Cd2OTe [I-42d], Bi on Cd's site
functional: a hydrogen-like model (on r2SCAN's band mass)
remark: a hydrogen-like estimate
E_C − E_D (HSE06): 0.00 eV

Sm3NS3 [Pnma], interstitial P
functional: the study of a defect in HSE06 (in r2SCAN's lattice)
remark: 4f levels left out
E_C − E_D (HSE06): 0.62 eV
HSE06 defect acceptor level above the VBM: 1.56 eV
HSE06 depth of the defect's deepest level from the nearer band edge: 0.62 eV

Al7As3S6 [#22], Be_{Al} defect
functional: the study of a defect in HSE06 (with r2SCAN+rVV10's lattice and size correction)
E_C − E_D (HSE06): 2.06 eV
HSE06 defect acceptor level above the VBM: 0.56 eV
HSE06 depth of the defect's deepest level from the nearer band edge: 0.56 eV

Al5As3S3 [#26], Ge_{As} defect
functional: the study of a defect in HSE06 (with r2SCAN+rVV10's lattice and size correction)
E_C − E_D (HSE06): 2.96 eV
HSE06 defect acceptor level above the VBM: 0.80 eV
HSE06 depth of the defect's deepest level from the nearer band edge: 0.80 eV

moganite (SiO2) [#15], Cu_{Si} defect
functional: the study of a defect in HSE06 (with r2SCAN's lattice and size correction)
E_C − E_D (HSE06): 7.32 eV
HSE06 defect acceptor level above the VBM: 2.01 eV
HSE06 depth of the defect's deepest level from the nearer band edge: 3.47 eV

zinc-blende BP, H_{i} defect
functional: the study of a defect in HSE06 (with r2SCAN's lattice and size correction)
E_C − E_D (HSE06): 0.74 eV
HSE06 depth of the defect's deepest level from the nearer band edge: 0.74 eV